Calculated properties

According to r2SCAN, V$_2$Fe$_2$CoZnO$_{10}$ (space group No. 31) has a volume of the unit cell (32 atoms) of 403.8 Å³.
At the r2SCAN level, Al$_8$Rh (space group No. 139) shows a cell volume V of 274.9 Å³ and a number of atoms in the cell of 18.